Calculated properties

Q: What does r2SCAN give for monoclinic YGaO3 [C2/c]?
A: The effective mass m_n* for electrons 4° away from the a axis is 0.43 m₀ and the electron effective mass perpendicular to that direction is 0.44 m₀.

Task: estimate the r2SCAN result for rhombohedral CaCN2 (calcium cyanamide) [R-3m].
Answer: electron effective mass in the ab plane 0.51 m₀ and electron m* (∥ c) 0.98 m₀

Task: estimate the r2SCAN+rVV10 result for monoclinic LiTl2NpSe4 [P2/m].
Answer: effective mass of electrons at an angle of 19° to [10−1] 0.80 m₀, b-axis electron effective mass 1.3 m₀ and effective mass of electrons at an angle of 10° to [101] 4.1 m₀

Task: estimate the r2SCAN result for orthorhombic PN2H (phospham) [P212121].
Answer: electron m* (∥ c) 0.73 m₀, b-axis electron effective mass 1.3 m₀ and electron m* (∥ a) 1.3 m₀

Q: What does r2SCAN+rVV10 give for trigonal Bi4SnTe7 [P-3m1]?
A: The electron effective mass in the ab plane is 0.19 m₀ and the electron m* (∥ c) is 1.5 m₀.

Q: What does r2SCAN give for Y3GaS6 [Cmc21]?
A: The electron m* (∥ a) is 0.62 m₀, the b-axis electron effective mass is 1.1 m₀ and the electron m* (∥ c) is 1.1 m₀.

Task: estimate the r2SCAN+U+rVV10 result for Rb3Fe2Cl9 [P-3m1].
Answer: electron effective mass in the ab plane 2.2 m₀ and electron m* (∥ c) 16 m₀

Q: What does r2SCAN+U give for NiGeTeO6 [P-31c]?
A: The electron effective mass in the ab plane is 0.32 m₀ and the electron m* (∥ c) is 0.42 m₀.

Task: estimate the r2SCAN+U result for monoclinic Mn2Sn3O8 [C2/m].
Answer: b-axis electron effective mass 0.29 m₀, effective mass of electrons at an angle of 2° to the crystallographic c axis 0.30 m₀ and effective electron mass at 2° to the a* axis 0.36 m₀

Task: estimate the r2SCAN result for trigonal NaBaPO4 [P3m1].
Answer: electron effective mass in the ab plane 0.52 m₀ and electron m* (∥ c) 0.50 m₀

Q: What does r2SCAN give for rhombohedral BaSiF6 (barium hexafluorosilicate) [R-3m]?
A: The electron effective mass in the ab plane is 0.79 m₀ and the electron m* (∥ c) is 0.60 m₀.

Q: What does r2SCAN+U give for orthorhombic Na2Fe(PO4)F?
A: The electron m* (∥ a) is 4.1 m₀, the electron m* (∥ c) is 5.1 m₀ and the b-axis electron effective mass is 5.3 m₀.

Task: estimate the r2SCAN+rVV10 result for BaSCl [Immm].
Answer: b-axis electron effective mass 0.24 m₀ and electron m* (∥ a) 3.7 m₀

Q: What does r2SCAN+rVV10 give for orthorhombic LiBaHoTe3 [Cmcm]?
A: The electron m* (∥ a) is 0.26 m₀, the b-axis electron effective mass is 0.55 m₀ and the electron m* (∥ c) is 0.74 m₀.

Q: What does r2SCAN+rVV10 give for tetragonal Li2TlI2Br [P-4m2]?
A: The electron effective mass in the ab plane is 0.43 m₀ and the electron m* (∥ c) is 0.80 m₀.

Task: estimate the r2SCAN+rVV10 result for monoclinic BaP2S6 [C2/c].
Answer: effective electron mass at 8° to the a* axis 0.83 m₀, effective mass of electrons at an angle of 8° to the crystallographic c axis 1.0 m₀ and b-axis electron effective mass 9.3 m₀

Task: estimate the r2SCAN+U result for rhombohedral CaNi(CO3)2 [R-3].
Answer: electron effective mass in the ab plane 3.8 m₀ and electron m* (∥ c) 14 m₀

Q: What does r2SCAN give for rhombohedral La3Mg2Sb3O14 [R-3m]?
A: The electron effective mass in the ab plane is 0.43 m₀ and the electron m* (∥ c) is 0.46 m₀.

Q: What does r2SCAN give for monoclinic Na3USn2S6 [C2/m]?
A: The b-axis electron effective mass is 10 m₀, the effective mass of electrons at an angle of 8° to [10−1] is 19 m₀ and the effective mass of electrons at an angle of 10° to [101] is 37 m₀.

Task: estimate the r2SCAN result for orthorhombic AmZrO3 [Pnma].
Answer: electron m* (∥ a) 0.68 m₀, electron m* (∥ c) 0.84 m₀ and b-axis electron effective mass 1.2 m₀

Task: estimate the r2SCAN result for CaGaSnH [P3m1].
Answer: electron effective mass in the ab plane 0.32 m₀ and electron m* (∥ c) 0.25 m₀

Task: estimate the r2SCAN+rVV10 result for hexagonal K6Na3GaSb4 [P63/mmc].
Answer: electron effective mass in the ab plane 0.26 m₀ and electron m* (∥ c) 1.4 m₀

Q: What does r2SCAN+rVV10 give for wurtz-kesterite Ag2CdSnS4?
A: The effective mass m_n* for electrons 4° away from the a axis is 0.14 m₀, the b-axis electron effective mass is 0.15 m₀ and the electron effective mass at 4° from the normal to the ab plane is 0.16 m₀.

Task: estimate the r2SCAN result for monoclinic Ca3P4O13 [C2/c].
Answer: b-axis electron effective mass 0.49 m₀, effective mass of electrons at an angle of 12° to [101] 0.53 m₀ and effective mass of electrons at an angle of 10° to [10−1] 0.58 m₀

Q: What does r2SCAN+U give for triclinic SrCaFe(PO4)2 [P-1]?
A: The effective mass of electrons at an angle of 20° to [1−10] is 22 m₀, the effective mass of electrons at an angle of 4° to the crystallographic c axis is 31 m₀ and the m_e* at 23° from the (010) plane normal is 39 m₀.

Q: What does r2SCAN give for orthorhombic Li4ZrF8 [Pnma]?
A: The electron m* (∥ a) is 4.6 m₀, the electron m* (∥ c) is 7.4 m₀ and the b-axis electron effective mass is 19 m₀.

Task: estimate the r2SCAN+rVV10 result for monoclinic Sr2CaMgSe4 [P2/m].
Answer: effective mass of electrons at an angle of 14° to [10−1] 0.41 m₀ and electron effective mass perpendicular to that direction 0.45 m₀

Q: What does r2SCAN+U give for trigonal CrHfSnO6 [P-31c]?
A: The electron effective mass in the ab plane is 1.6 m₀ and the electron m* (∥ c) is 1.6 m₀.

Task: estimate the r2SCAN result for orthorhombic Ba2Sn [Pnma].
Answer: b-axis electron effective mass 0.16 m₀, electron m* (∥ a) 0.43 m₀ and electron m* (∥ c) 0.67 m₀

Task: estimate the r2SCAN+rVV10 result for monoclinic CaSb2O4 [C2/m].
Answer: electron m* (∥ c) 0.72 m₀, b-axis electron effective mass 0.89 m₀ and electron effective mass m* parallel to the reciprocal axis a* 7.4 m₀

Q: What does r2SCAN+rVV10 give for triclinic C8H8N2O2S4Zn [P-1]?
A: The m_e* at 20° from the (010) plane normal is 3.7 m₀, the effective mass of electrons at an angle of 25° to [101] is 12 m₀ and the effective mass of electrons at an angle of 11° to [1−1−1] is 14 m₀.

Q: What does r2SCAN+rVV10 give for hexagonal ZrSe2 (zirconium diselenide) [P63/mmc]?
A: The electron effective mass in the ab plane is 1.6 m₀ and the electron m* (∥ c) is 5.7 m₀.